At the r2SCAN+rVV10 level, monoclinic Tl$_2$Te$_3$ [No. 15] shows a cell volume (Z = 4) of 667.2 Å³.